BaTiTeO6 (P312) by DFT (r2SCAN) → magnetic moment 0.0 μ_B/atom
rhombohedral SbTeTh2 (R-3m, No. 166) by DFT (r2SCAN) → magnetic moment 0.0 μ_B/atom
hexagonal barium indium technetium oxide (Ba3InTc2O9) (P63/mmc, No. 194) by DFT (r2SCAN) → magnetic moment 0.0 μ_B/atom
SrRh (Pnma) by DFT (r2SCAN) (remark: the magnetic order is undecided) → magnetic moment 0.0 μ_B/atom